Computed values

Q: What does r2SCAN give for Ba6AgIn5 (Cmmm)?
A: The Im ε_inter at ħω = 3 eV is 4.8 and the Im ε_inter at ħω = 5 eV is 3.6.

Q: What does r2SCAN give for Ti4InGaC2 (P-6m2)?
A: The Im ε_inter at ħω = 0.5 eV is 26, the Im ε_inter at ħω = 0.75 eV is 31, the Im ε_inter at ħω = 1 eV is 23, the Im ε_inter at ħω = 1.25 eV is 19, the Im ε_inter at ħω = 1.5 eV is 19 and the Im ε_inter at ħω = 2 eV is 22.

Q: What does r2SCAN give for Ca₂Rh₃P₃ (Immm)?
A: The Im ε_inter at ħω = 0.5 eV is 51, the Im ε_inter at ħω = 0.75 eV is 42, the Im ε_inter at ħω = 1 eV is 35, the Im ε_inter at ħω = 1.25 eV is 29, the Im ε_inter at ħω = 1.5 eV is 23 and the Im ε_inter at ħω = 2 eV is 16.

Q: What does r2SCAN give for Pd4Cu3Ga2 (P-3m1)?
A: The Im ε_inter at ħω = 3 eV is 7.1 and the Im ε_inter at ħω = 5 eV is 6.5.